Simulation summary

Rb3Mn2Br7 (I4/mmm) by r2SCAN+U+rVV10 -> electric field gradient Vzz at Mn -0.93 ×10²¹ V/m², EFG asymmetry (Mn) 0.00, magnitude of CQ(Mn) 7.44 MHz, highest-frequency Mn NQR line 2.23 MHz
TiNb2Ge6 (C222) by r2SCAN -> 44 component of the elastic stiffness tensor in Voigt notation 102 GPa, 55 component of the elastic stiffness tensor in Voigt notation 102 GPa, 66 component of the elastic stiffness tensor in Voigt notation 119 GPa
Nd₃TiSb₅ (P6₃/mcm) by r2SCAN+rVV10 -> Ti–Sb nearest-neighbor distance 2.84 Å, distance between nearest antimony atoms 3.10 Å, Nd–Sb nearest-neighbor distance 3.17 Å
CaMnSi2O6 (R-3), -1% uniaxial strain along [11-20] by SevenNet-l3i5 (machine-learned potential) -> E_strained − E_unstrained 0.443 meV/atom, axial stress under uniaxial loading (tensile positive) -1.065 GPa
TaGa₂Al (I4/mmm) by r2SCAN -> Drude plasma energy ħΩ_p 2.10 eV, rms Fermi velocity ⟨v_F²⟩^(1/2) 4.14 ×10⁵ m/s, ρλ 50.7 ×10⁻¹⁶ Ω m², smallest intraband plasma frequency 1.73 eV, largest intraband plasma frequency 2.68 eV, resistivity–mean free path product along the best axis 31.4 ×10⁻¹⁶ Ω m²
TmPtP (P6̄m2) by r2SCAN -> mean atomic volume 18.3 A^3/atom
NaMn(AsO₄)(CO₃) (P2₁) by HSE06 -> maximum absolute local magnetic moment on Mn (atomic-sphere integration) 2.71 Bohr magnetons
film of distrontium germanide (100) on ZnO₂H₂(101) by r2SCAN+rVV10 -> ideal work of separation 1.31 J/m2, shortest nearest-neighbor distance across the interface 2.21 Å, interface dipole -0.94 eV
a-La₁₈.₁₈Hf₁₈.₁₈O₆₃.₆₄ (at.%), Si_Hf, mean across sites by HSE06 (remark: this method failed its lab check; a learned potential made the glass; only 1 of 6 sites gave a value) -> U_eff = E(q+1) + E(q−1) − 2E(q) at q = -1 -1.22 eV
MgAl₂Te₄ (I4̄2m) by r2SCAN+rVV10 -> E_hull 17 meV/atom, energy of cohesion 3.43 eV atom⁻¹, density 4.37 g cm⁻³, DFT+SOC formation energy -0.662 eV atom⁻¹
bismuth oxychloride/germanium monohydride vdW heterojunction by HSE06 with r2SCAN's spin-orbit shift -> calculated Eg(GeH) 1.95 eV, calculated Eg(BiOCl) 3.51 eV
CaBi₆V₄O₂₀ (P1̄), N_O, Wyckoff position 2i (0.06, 0.81, 0.42) by r2SCAN with HSE06 band edges -> (3+/2+) CTL above the VBM 0.73 eV, (3+/2+) CTL below the CBM 3.25 eV